First-principles data

crystal & space group & functional & remark & formation energy from the elements [eV atom⁻¹] & experiment \\
\hline
CaLa2O6Zr & R-3, rhombohedral & optB88-vdW & - & -3.7 & - \\
Ba2ScTaO6 & P4/mmm & LDA & - & -3.5 & - \\
GaOPZn & Pmc21, orthorhombic & revTPSS & doubtful: it includes the strain energy of another functional's geometry & -0.7 & - \\
O6Ta2V & P42/mnm, tetragonal & r²SCAN & - & -3.0 & - \\
mercury telluride (HgTe) & P63/mmc, hexagonal & HSE & doubtful: it includes the strain energy of another functional's geometry & -0.1 & HgTe (cubic, F-43m): formation enthalpy -32.2 kJ/mol (298 K) \\
As2Ba6NSe & P21/c, monoclinic & r²SCAN+rVV10 & - & -1.3 & - \\
PbC2O4·2H2O & Pnma, orthorhombic & r²SCAN+rVV10 & - & -1.2 & - \\
FeNi7B4 & Cmm2 & optB86b-vdW & doubtful: it includes the strain energy of another functional's geometry & -0.3 & - \\